Compound, Symmetry, Functional, "μh (AMSET, 600 K) [cm²/Vs]", Maximum p-type power factor at 600 K from AMSET [μW/(cm K²)], "S (AMSET, p = 10¹⁹ cm⁻³, T = 600 K) [μV/K]", "ZT_max (p-type, T = 600 K, κph assumed)", Hole drift mobility along the second-best axis at T = 600 K from AMSET [cm²/Vs], Polar optical phonon scattering rate of holes in the pure crystal at 600 K [per ps]
rock-salt MgSe, Fm-3m, "AMSET without the carriers' screening of phonons (r2SCAN's bands fitted to HSE06's, with spin-orbit coupling)", 5, 8.6, 446, 0.34, 5, 326.0